According to SevenNet-0 (machine-learned potential), AlAgF6 [R-3, no. 148] has a cell volume (hexagonal axes) of 319.1 Å³ and a number of atoms in the cell of 24. According to DFT-LDA, AuGaNI [R3m, no. 160] (remark: doubtful: it relaxed to a cell whose proportions differ from the given one's by over 8%) has a cell volume (hexagonal axes, 12 atoms) of 229.9 Å³. According to GFN1-xTB (tight binding), gray tin (tin) has a cell volume of 275.5 Å³ and a number of atoms in the cell of 8. According to r2SCAN+rVV10, Ba5P3H [P6_3/mcm, no. 193] has a cell volume of 547.6 Å³ and a number of formula units Z of 2. According to r2SCAN meta-GGA, Cm(IO3)3 [P2_1/c, no. 14] has a cell volume of 832.0 Å³, a number of atoms in the cell of 52 and a volume per atom of 16.00 Å³. According to PET-MAD-S 1.6 (machine-learned potential), C15 yttrium dialuminide has a cell volume of 486.7 Å³ and a number of atoms in the cell of 24. According to r2SCAN meta-GGA, Mg2PbSiPAs3 [P1, no. 1] has a cell volume (Z = 1) of 204.1 Å³. According to r2SCAN meta-GGA, Ga2PSb [I-42d] has a cell volume (16 atoms) of 386.0 Å³. At the r2SCAN meta-GGA level, Ca2Cu3Ge2 [C2/m, no. 12] shows a cell volume (14 atoms) of 253.3 Å³ and a volume per atom of 18.09 Å³. At the r2SCAN meta-GGA level, CoGeAs [P2_1/c, no. 14] shows a cell volume of 180.6 Å³ and a number of atoms in the cell of 12. According to MACE-MPA-0 (machine-learned potential), Sc8Zr2LiZn [I4/mmm, no. 139] has a cell volume (24 atoms) of 543.0 Å³ and a volume per atom of 22.63 Å³. According to SevenNet-0 (machine-learned potential), rock-salt InSb [Fm-3m] has a cell volume of 230.8 Å³, a number of formula units Z of 4 and a volume per atom of 28.85 Å³.